{"formula": "Ca4Ga3Ge", "sg": "Pmm2", "xc": "r2SCAN meta-GGA", "single-crystal elastic constant C11 [GPa]": 95.7, "single-crystal elastic constant C12 [GPa]": 22.8, "single-crystal elastic constant C13 [GPa]": 23.6, "single-crystal elastic constant C22 [GPa]": 62.5, "single-crystal elastic constant C23 [GPa]": 30.7, "single-crystal elastic constant C33 [GPa]": 80.0}
{"formula": "CrRh2Al8", "sg": "Immm", "xc": "r2SCAN meta-GGA", "single-crystal elastic constant C44 [GPa]": 113, "single-crystal elastic constant C55 [GPa]": 111, "single-crystal elastic constant C66 [GPa]": 85.4}
{"formula": "La2Pd3AgSn4", "sg": "P-4m2", "xc": "r2SCAN meta-GGA", "single-crystal elastic constant C11 [GPa]": 142, "single-crystal elastic constant C12 [GPa]": 55.2, "single-crystal elastic constant C13 [GPa]": 84.2, "single-crystal elastic constant C33 [GPa]": 128, "single-crystal elastic constant C44 [GPa]": 28.5, "single-crystal elastic constant C66 [GPa]": 28.3}
{"formula": "HfZrMoPd", "sg": "P4mm", "xc": "r2SCAN meta-GGA", "single-crystal elastic constant C11 [GPa]": 251, "single-crystal elastic constant C12 [GPa]": 125, "single-crystal elastic constant C13 [GPa]": 105, "single-crystal elastic constant C33 [GPa]": 243, "single-crystal elastic constant C44 [GPa]": 44.2, "single-crystal elastic constant C66 [GPa]": 46.1}
{"formula": "C6H10N4O4", "sg": "P-1", "xc": "r2SCAN+rVV10", "single-crystal elastic constant C44 [GPa]": 12.8, "single-crystal elastic constant C55 [GPa]": 11.4, "single-crystal elastic constant C66 [GPa]": 9.6, "single-crystal elastic constant C14 [GPa]": 0.6, "single-crystal elastic constant C15 [GPa]": -1.1, "single-crystal elastic constant C16 [GPa]": -0.9}
{"formula": "PrIrP", "sg": "I4_1md", "xc": "r2SCAN meta-GGA", "single-crystal elastic constant C11 [GPa]": 189, "single-crystal elastic constant C12 [GPa]": 107, "single-crystal elastic constant C13 [GPa]": 122, "single-crystal elastic constant C33 [GPa]": 235, "single-crystal elastic constant C44 [GPa]": 48.8, "single-crystal elastic constant C66 [GPa]": 60.6}
{"formula": "La6AsP4", "sg": "Cmcm", "xc": "r2SCAN+rVV10", "single-crystal elastic constant C44 [GPa]": 25.6, "single-crystal elastic constant C55 [GPa]": 30.3, "single-crystal elastic constant C66 [GPa]": 52.5}
{"formula": "Heusler HoPd2Sn", "xc": "r2SCAN meta-GGA", "single-crystal elastic constant C11 [GPa]": 154, "single-crystal elastic constant C12 [GPa]": 107, "single-crystal elastic constant C44 [GPa]": 28.9}
{"formula": "La2Y5Sc2", "sg": "P-1", "xc": "r2SCAN meta-GGA", "single-crystal elastic constant C24 [GPa]": 7.0, "single-crystal elastic constant C25 [GPa]": 4.8, "single-crystal elastic constant C26 [GPa]": -2.9, "single-crystal elastic constant C34 [GPa]": -3.3, "single-crystal elastic constant C35 [GPa]": -9.5, "single-crystal elastic constant C36 [GPa]": -7.0}
{"formula": "NiRuZnGa", "sg": "F-43m", "xc": "r2SCAN meta-GGA", "single-crystal elastic constant C11 [GPa]": 273, "single-crystal elastic constant C12 [GPa]": 160, "single-crystal elastic constant C44 [GPa]": 111}
{"formula": "Sc6C2O2N", "sg": "C2/m", "xc": "r2SCAN meta-GGA", "single-crystal elastic constant C11 [GPa]": 329, "single-crystal elastic constant C12 [GPa]": 75.8, "single-crystal elastic constant C13 [GPa]": 72.4, "single-crystal elastic constant C22 [GPa]": 322, "single-crystal elastic constant C23 [GPa]": 65.1, "single-crystal elastic constant C33 [GPa]": 298}
{"formula": "Ru4Al13", "sg": "C2/m", "xc": "r2SCAN meta-GGA", "single-crystal elastic constant C46 [GPa]": 2.5}
{"formula": "TiRhIrIn", "sg": "I-4m2", "xc": "r2SCAN meta-GGA", "single-crystal elastic constant C11 [GPa]": 296, "single-crystal elastic constant C12 [GPa]": 164, "single-crystal elastic constant C13 [GPa]": 170, "single-crystal elastic constant C33 [GPa]": 314, "single-crystal elastic constant C44 [GPa]": 105, "single-crystal elastic constant C66 [GPa]": 135}
{"formula": "Ta2PtAl", "sg": "Immm", "xc": "r2SCAN meta-GGA", "single-crystal elastic constant C11 [GPa]": 249, "single-crystal elastic constant C12 [GPa]": 186, "single-crystal elastic constant C13 [GPa]": 169, "single-crystal elastic constant C22 [GPa]": 306, "single-crystal elastic constant C23 [GPa]": 116, "single-crystal elastic constant C33 [GPa]": 340}
{"formula": "Y2NbCo2", "sg": "Immm", "xc": "r2SCAN meta-GGA", "single-crystal elastic constant C11 [GPa]": 119, "single-crystal elastic constant C12 [GPa]": 103, "single-crystal elastic constant C13 [GPa]": 62.1, "single-crystal elastic constant C22 [GPa]": 148, "single-crystal elastic constant C23 [GPa]": 46.1, "single-crystal elastic constant C33 [GPa]": 147}
{"formula": "C12H14N4O4Zn", "sg": "C2/c", "xc": "r2SCAN+rVV10", "single-crystal elastic constant C11 [GPa]": 18.7, "single-crystal elastic constant C12 [GPa]": 13.4, "single-crystal elastic constant C13 [GPa]": 13.1, "single-crystal elastic constant C22 [GPa]": 23.8, "single-crystal elastic constant C23 [GPa]": 20.7, "single-crystal elastic constant C33 [GPa]": 25.0}
{"formula": "Ca3Au4Sn", "sg": "R-3m", "xc": "r2SCAN meta-GGA", "single-crystal elastic constant C11 [GPa]": 88.4, "single-crystal elastic constant C12 [GPa]": 52.7, "single-crystal elastic constant C13 [GPa]": 43.5, "single-crystal elastic constant C33 [GPa]": 98.2, "single-crystal elastic constant C44 [GPa]": 11.4, "single-crystal elastic constant C14 [GPa]": 0.4}
{"formula": "La6P5Se", "sg": "C2/m", "xc": "r2SCAN+rVV10", "single-crystal elastic constant C44 [GPa]": 62.7, "single-crystal elastic constant C55 [GPa]": 62.5, "single-crystal elastic constant C66 [GPa]": 48.3, "single-crystal elastic constant C15 [GPa]": -20.0, "single-crystal elastic constant C25 [GPa]": 20.2, "single-crystal elastic constant C35 [GPa]": 0.1}
{"formula": "Ag2HgGeTe3S", "sg": "Cm", "xc": "r2SCAN+rVV10 and r2SCAN", "single-crystal elastic constant C44 [GPa]": 17.2, "single-crystal elastic constant C55 [GPa]": 21.3, "single-crystal elastic constant C66 [GPa]": 8.5, "single-crystal elastic constant C15 [GPa]": -3.1, "single-crystal elastic constant C25 [GPa]": -0.4, "single-crystal elastic constant C35 [GPa]": -2.4}
{"formula": "ZrNbMo", "sg": "Imma", "xc": "r2SCAN meta-GGA", "single-crystal elastic constant C44 [GPa]": 61.2, "single-crystal elastic constant C55 [GPa]": 49.8, "single-crystal elastic constant C66 [GPa]": 48.8}
{"formula": "BaTa2N4", "sg": "Cc", "xc": "r2SCAN meta-GGA", "single-crystal elastic constant C44 [GPa]": 32.9, "single-crystal elastic constant C55 [GPa]": 32.9, "single-crystal elastic constant C66 [GPa]": 25.3, "single-crystal elastic constant C15 [GPa]": 4.8, "single-crystal elastic constant C25 [GPa]": -3.7, "single-crystal elastic constant C35 [GPa]": -0.2}
{"formula": "YAu3Si2", "sg": "C2/m", "xc": "r2SCAN meta-GGA", "remark": "elastically unstable", "single-crystal elastic constant C44 [GPa]": 8.4, "single-crystal elastic constant C55 [GPa]": 45.7, "single-crystal elastic constant C66 [GPa]": 0.8, "single-crystal elastic constant C15 [GPa]": -15.9, "single-crystal elastic constant C25 [GPa]": -10.7, "single-crystal elastic constant C35 [GPa]": 3.8}
{"formula": "Ti3Co2Au", "sg": "P4/mmm", "xc": "r2SCAN meta-GGA", "single-crystal elastic constant C11 [GPa]": 228, "single-crystal elastic constant C12 [GPa]": 88.2, "single-crystal elastic constant C13 [GPa]": 138, "single-crystal elastic constant C33 [GPa]": 220, "single-crystal elastic constant C44 [GPa]": 79.4, "single-crystal elastic constant C66 [GPa]": 63.9}
{"formula": "C12H8MnN2O4", "sg": "C2/c", "xc": "r2SCAN+rVV10", "single-crystal elastic constant C44 [GPa]": 0.8, "single-crystal elastic constant C55 [GPa]": 22.7, "single-crystal elastic constant C66 [GPa]": 16.3, "single-crystal elastic constant C15 [GPa]": 5.8, "single-crystal elastic constant C25 [GPa]": -2.3, "single-crystal elastic constant C35 [GPa]": 15.3}
{"formula": "CoS6F2", "sg": "P-1", "xc": "r2SCAN+rVV10", "single-crystal elastic constant C45 [GPa]": -1.1, "single-crystal elastic constant C46 [GPa]": -4.8, "single-crystal elastic constant C56 [GPa]": -4.7}
{"formula": "Y3SnSe2", "sg": "Immm", "xc": "r2SCAN+rVV10", "single-crystal elastic constant C44 [GPa]": 29.4, "single-crystal elastic constant C55 [GPa]": 76.6, "single-crystal elastic constant C66 [GPa]": 32.7}
{"formula": "FeGeF6", "sg": "P-1", "xc": "r2SCAN+U", "single-crystal elastic constant C24 [GPa]": 26.8, "single-crystal elastic constant C25 [GPa]": -2.7, "single-crystal elastic constant C26 [GPa]": -9.9, "single-crystal elastic constant C34 [GPa]": -2.2, "single-crystal elastic constant C35 [GPa]": 2.4, "single-crystal elastic constant C36 [GPa]": -3.0}
{"formula": "AgZn2F6", "sg": "C2/m", "xc": "r2SCAN meta-GGA", "remark": "elastically unstable", "single-crystal elastic constant C46 [GPa]": 20.9}
{"formula": "Y4P3Se", "sg": "I4/mmm", "xc": "r2SCAN meta-GGA", "single-crystal elastic constant C11 [GPa]": 214, "single-crystal elastic constant C12 [GPa]": 28.6, "single-crystal elastic constant C13 [GPa]": 28.6, "single-crystal elastic constant C33 [GPa]": 213, "single-crystal elastic constant C44 [GPa]": 49.3, "single-crystal elastic constant C66 [GPa]": 49.5}
{"formula": "YCo2Cu", "sg": "R3m", "xc": "r2SCAN meta-GGA", "single-crystal elastic constant C11 [GPa]": 208, "single-crystal elastic constant C12 [GPa]": 87.2, "single-crystal elastic constant C13 [GPa]": 58.0, "single-crystal elastic constant C33 [GPa]": 150, "single-crystal elastic constant C44 [GPa]": 28.7, "single-crystal elastic constant C14 [GPa]": 16.8}
{"formula": "Sr3Au11", "sg": "Immm", "xc": "r2SCAN meta-GGA", "single-crystal elastic constant C44 [GPa]": 22.2, "single-crystal elastic constant C55 [GPa]": 25.9, "single-crystal elastic constant C66 [GPa]": 21.4}
{"formula": "HfIrSn", "sg": "P-62m", "xc": "r2SCAN meta-GGA", "single-crystal elastic constant C11 [GPa]": 283, "single-crystal elastic constant C12 [GPa]": 156, "single-crystal elastic constant C13 [GPa]": 131, "single-crystal elastic constant C33 [GPa]": 231, "single-crystal elastic constant C44 [GPa]": 86.4}